Computed values

## InHS (C2/m, monoclinic)
r2SCAN+rVV10 results
m*_e (∥ layers): 0.26 m0
electron density-of-states effective mass: 0.39 m0
effective conduction band density of states (300 K): 6.2e+18 per cm³
energy difference between the first and second conduction bands: 1.53 eV
hole effective mass m_p*: 2.7 m0
in-plane hole effective mass m*_h,∥: 5.5 m0

## LuO2H2Cl (P21/m, monoclinic)
r2SCAN+rVV10 results
m*_e (∥ layers): 1.0 m0
electron density-of-states effective mass: 1.0 m0
effective conduction band density of states (300 K): 2.7e+19 per cm³
energy difference between the first and second conduction bands: 0.55 eV
hole effective mass m_p*: 1.7 m0
in-plane hole effective mass m*_h,∥: 1.4 m0

## GePSe (Pnna, orthorhombic)
r2SCAN+rVV10 results
m*_e (∥ layers): 0.93 m0
electron density-of-states effective mass: 1.0 m0
effective conduction band density of states (300 K): 2.7e+19 per cm³
energy difference between the first and second conduction bands: 0.16 eV
hole effective mass m_p*: 0.87 m0
in-plane hole effective mass m*_h,∥: 0.91 m0

## Cr2VI6 (C2/m)
r2SCAN+U+rVV10 results
m*_e (∥ layers): 1.3 m0
electron density-of-states effective mass: 2.8 m0
effective conduction band density of states (300 K): 1.2e+20 per cm³
energy difference from the first conduction band to the next with the same spin: 0.00 eV
energy of the opposite-spin conduction band minimum above the CBM: 1.79 eV
hole effective mass m_p*: 1.2 m0

## CrAgBr4 (P2/m, monoclinic)
r2SCAN+U+rVV10 results
m*_e (∥ layers): 1.9 m0
electron density-of-states effective mass: 9.4 m0
effective conduction band density of states (300 K): 7.2e+20 per cm³
energy difference from the first conduction band to the next with the same spin: 0.24 eV
hole effective mass m_p*: 1.7 m0
in-plane hole effective mass m*_h,∥: 1.2 m0